When AlCdSbS [R3m] is calculated with r2SCAN+rVV10 and r2SCAN, the electron Frohlich coupling is 0.326, the electron polaron binding is 10 meV, the electron polaron mass is 0.17 m_e, the hole Frohlich coupling is 0.530, the hole polaron binding is 17 meV and the hole polaron mass is 0.50 m_e. When Sc2MgF8 [C2/m] is calculated with r2SCAN, the electron Frohlich coupling is 10.7, the hole Frohlich coupling is 8.21 and the mean longitudinal polar phonon is 66 meV.